First-principles data

HoScS3 in Pnma, at a temperature of 600 K; r²SCAN; median free path ℓ of the phonons that carry heat: 3.4 nm; median group velocity of heat-carrying phonons: 2.0 km/s; median phonon lifetime (heat-carrying modes): 2.2 ps
MgInRhO4 in P4122, at a temperature of 300 K; r²SCAN; median free path ℓ of the phonons that carry heat: 170 nm; median group velocity of heat-carrying phonons: 3.3 km/s; median phonon lifetime (heat-carrying modes): 53 ps
K2Na4Be2O5 in P42/mnm, at a temperature of 300 K; r²SCAN; median free path ℓ of the phonons that carry heat: 22 nm; median group velocity of heat-carrying phonons: 3.2 km/s; median phonon lifetime (heat-carrying modes): 5.9 ps
K2CaZrSe4 in P2/m, at a temperature of 600 K; r2SCAN+rVV10; median free path ℓ of the phonons that carry heat: 6.5 nm; median group velocity of heat-carrying phonons: 2.1 km/s; median phonon lifetime (heat-carrying modes): 3.1 ps
TiFeRuSn in F-43m, at 600 K; r²SCAN; median free path ℓ of the phonons that carry heat: 20 nm; median group velocity of heat-carrying phonons: 2.9 km/s; median phonon lifetime (heat-carrying modes): 6.3 ps
Ba4AgAuO6 in Cmcm, at a temperature of 600 K; r²SCAN; median free path ℓ of the phonons that carry heat: 15 nm; median group velocity of heat-carrying phonons: 2.1 km/s; median phonon lifetime (heat-carrying modes): 5.7 ps
Ba2Nb5O9 in P4/mmm, at a temperature of 300 K; r²SCAN; median free path ℓ of the phonons that carry heat: 24 nm; median group velocity of heat-carrying phonons: 3.1 km/s; median phonon lifetime (heat-carrying modes): 9.4 ps
half-Heusler TiNiSn, at a temperature of 300 K; r²SCAN; median free path ℓ of the phonons that carry heat: 100 nm; median group velocity of heat-carrying phonons: 3.0 km/s; median phonon lifetime (heat-carrying modes): 30 ps
Ca2MnAs2 in Cmc21, at a temperature of 300 K; r²SCAN; median free path ℓ of the phonons that carry heat: 24 nm; median group velocity of heat-carrying phonons: 2.3 km/s; median phonon lifetime (heat-carrying modes): 8.6 ps
Ni2Si in Pnma, at 300 K; r²SCAN; median free path ℓ of the phonons that carry heat: 12 nm; median group velocity of heat-carrying phonons: 2.8 km/s; median phonon lifetime (heat-carrying modes): 3.8 ps
NiO2 in R-3m, at 600 K; r2SCAN+U+rVV10; median free path ℓ of the phonons that carry heat: 73 nm; median group velocity of heat-carrying phonons: 5.4 km/s; median phonon lifetime (heat-carrying modes): 12 ps
AlSnSbO6 in P-31c, at a temperature of 600 K; r²SCAN; median free path ℓ of the phonons that carry heat: 36 nm; median group velocity of heat-carrying phonons: 3.8 km/s; median phonon lifetime (heat-carrying modes): 7.9 ps
ThSe2 in Pnma, at 300 K; r2SCAN+rVV10; median free path ℓ of the phonons that carry heat: 17 nm; median group velocity of heat-carrying phonons: 1.8 km/s; median phonon lifetime (heat-carrying modes): 8.8 ps
BaSrF4 in P4/mmm, at a temperature of 300 K; r²SCAN; median free path ℓ of the phonons that carry heat: 34 nm; median group velocity of heat-carrying phonons: 2.4 km/s; median phonon lifetime (heat-carrying modes): 10 ps
CoB in Pnma, at a temperature of 300 K; r²SCAN; median free path ℓ of the phonons that carry heat: 45 nm; median group velocity of heat-carrying phonons: 4.0 km/s; median phonon lifetime (heat-carrying modes): 12 ps
BiCu3S4 in I-42m, at 300 K; r²SCAN; median free path ℓ of the phonons that carry heat: 34 nm; median group velocity of heat-carrying phonons: 1.6 km/s; median phonon lifetime (heat-carrying modes): 19 ps